| crystal | space group | theory | volume-specific absorption cross-section σ_abs/V of a small sphere in H₂O (400–700 nm) [μm²/μm³] | volume-specific absorption cross-section σ_abs/V of a small sphere in H₂O (700–1350 nm) [μm²/μm³] |
|---|---|---|---|---|
| Ag₃TeSe | R32, no. 155 | r²SCAN | 15 | 4.9 |
| Cu2SnSe2S | Cmc21 | r²SCAN | 11 | 4.1 |
| Li₈Hg₂In intermetallic | R3̄m, no. 166 | r²SCAN | 46 | 2.0 |
| LaMgZn₂Ga₂ intermetallic | P3̄m1, no. 164 | r²SCAN | 12 | 4.6 |
| Pt₂CuZn₃ intermetallic | P3̄m1, no. 164 | r²SCAN | 31 | 1.8 |
| Gd3Ni6Al2 | Im-3m | r²SCAN | 18 | 4.3 |
| ScCoB₄ (scandium cobalt boride) | Pbam, no. 55 | r²SCAN | 13 | 6.6 |
| Sc₆Ru₅ intermetallic | Immm, no. 71 | r²SCAN | 14 | 6.7 |
| ScTiRh2 | P4/mmm | r²SCAN | 13 | 6.0 |
| Pt₃Bi₂S₂ (platinum bismuth sulfide) | C2/m, no. 12 | r²SCAN | 16 | 5.3 |
| SrRh₄P₂ (strontium rhodium phosphide) | P4₂/mnm, no. 136 | r²SCAN | 16 | 4.0 |
| Y4Ru3Cu | P4/mmm | r²SCAN | 20 | 6.2 |